Simulation summary

Task: estimate the r²SCAN+U result for Ni2AlO2(BO3) (Pbam).
Answer: formation energy -2.27 eV per atom

Task: estimate the DFT-r2SCAN result for Rb2TiI6O18 (R-3, #148).
Answer: formation energy -0.90 eV per atom

Task: estimate the DFT-r2SCAN result for Ca4HgPb2 (R-3m).
Answer: formation energy -0.70 eV per atom

Task: estimate the r²SCAN+rVV10 result for InBiCs2Br6 (P21/c, #14).
Answer: formation energy -1.34 eV per atom